{"compound": "Ti2Sn3", "space_group": "Cmce", "method": "r²SCAN", "equilibrium crystal shape (ECS) elongation": 1.02, "flatness of the Wulff polyhedron": 1.187, "area fraction of the dominant facet family in the Wulff shape [%]": 27, "surface energy weighted by Wulff facet area fractions [J/m²]": 1.11, "formation energy of a 5 nm nanoparticle [eV/atom]": -0.120, "Wulff shape sphericity Ψ": 0.95}
{"compound": "La8Ge5S", "space_group": "I-4", "method": "r²SCAN", "equilibrium crystal shape (ECS) elongation": 1.01, "flatness of the Wulff polyhedron": 1, "surface energy weighted by Wulff facet area fractions [J/m²]": 0.89, "formation energy of a 5 nm nanoparticle [eV/atom]": -0.926, "Wulff shape sphericity Ψ": 0.97}
{"compound": "Mg6B14O26(SO4)", "space_group": "R3, rhombohedral", "method": "r²SCAN", "equilibrium crystal shape (ECS) elongation": 1}
{"compound": "Fe2Co3Si", "space_group": "Cmmm", "method": "r²SCAN", "equilibrium crystal shape (ECS) elongation": 1.018, "flatness of the Wulff polyhedron": 1.04, "surface energy weighted by Wulff facet area fractions [J/m²]": 2.40, "formation energy of a 5 nm nanoparticle [eV/atom]": -0.091, "Wulff shape sphericity Ψ": 0.93}
{"compound": "ScAuAl", "space_group": "P-62c, hexagonal", "method": "r2SCAN+rVV10", "equilibrium crystal shape (ECS) elongation": 1, "flatness of the Wulff polyhedron": 1.083, "surface energy weighted by Wulff facet area fractions [J/m²]": 1.69, "formation energy of a 5 nm nanoparticle [eV/atom]": -0.571}
{"compound": "V3N2", "space_group": "R-3c, rhombohedral", "method": "r²SCAN", "equilibrium crystal shape (ECS) elongation": 1.14, "flatness of the Wulff polyhedron": 1, "surface energy weighted by Wulff facet area fractions [J/m²]": 2.32, "formation energy of a 5 nm nanoparticle [eV/atom]": -0.973, "Wulff shape sphericity Ψ": 0.95}
{"compound": "SrAl2Te2Se2", "space_group": "Cccm, orthorhombic", "method": "r2SCAN+rVV10", "equilibrium crystal shape (ECS) elongation": 1.78, "flatness of the Wulff polyhedron": 1.086, "area fraction of the dominant facet family in the Wulff shape [%]": 55, "surface energy weighted by Wulff facet area fractions [J/m²]": 0.38, "formation energy of a 5 nm nanoparticle [eV/atom]": -1.108, "Wulff shape sphericity Ψ": 0.86}
{"compound": "wolframite-type MgWO4", "space_group": "P2/c", "method": "r²SCAN", "equilibrium crystal shape (ECS) elongation": 1.086, "flatness of the Wulff polyhedron": 1.47, "area fraction of the dominant facet family in the Wulff shape [%]": 24, "surface energy weighted by Wulff facet area fractions [J/m²]": 0.88, "formation energy of a 5 nm nanoparticle [eV/atom]": -2.586, "Wulff shape sphericity Ψ": 0.90}